As4Ga4HgSe [R3m] by r2SCAN+rVV10 => bulk modulus B 70 GPa
B2Hf2Re [P4/mbm] by r2SCAN => bulk modulus B 242 GPa
O2Pb3Sr9 [P-3m1] by r2SCAN => bulk modulus B 36 GPa
Pb3SeSn2Te4 [R-3m] by PBEsol => bulk modulus B 47 GPa